First-principles data

Formula, Symmetry, Case, Theory, Remark, Result
tetragonal Ir4Ni, "I4/m, #87", -, PBEsol+DMFT, -, largest persistent d-electron local moment in the paramagnet 0.177 μ_B; largest unscreened (instantaneous) d-shell local moment 1.063 μ_B; quasiparticle mass renormalisation 1.178
monoclinic TaPt2Cu2, "C2/m, #12", -, DFT (r2SCAN), -, bare conduction-electron plasma energy Ep 4.03 eV; unscreened plasma energy (minimum over polarisation directions) 2.46 eV; lowest plasmon energy 15.26 eV; solar absorptance αs (opaque) 45 %; light transmittance τv of a 10 nm layer 17 %; energy width ΔE of the hyperbolic window 0.00 eV
LaGa2 (10-12)/CuAl (001), -, -, r2SCAN+rVV10, -, work of separation per unit area 2.35 J/m²; minimum interfacial distance 2.40 Å; work function difference (LaGa2 minus CuAl) -0.310 eV
cubic TaRuAs, "F-43m, #216", "N on the As site, Δμ at the growth limit of lowest defect ΔHf", r2SCAN with HSE06 band edges, further charges may be stable, formation energy at the VBM for charge state -4 10.10 eV